Simulation summary

## C22H24Cd2N6O14 (space group #2)
r2SCAN+rVV10 results
average atomic basin volume of nitrogen from Bader analysis: 12.6 Å³
average atomic basin volume of hydrogen from Bader analysis: 4.1 Å³
average atomic basin volume of cadmium from Bader analysis: 14.7 Å³
average atomic basin volume of carbon from Bader analysis: 8.5 Å³
average atomic basin volume of oxygen from Bader analysis: 16.6 Å³

## FeSi-type OsSi (111) surface (space group #198), top layer half a plane of Os, then 3 Si, from the bulk band edges
HSE06 hybrid DFT results
surface EA: 3.74 eV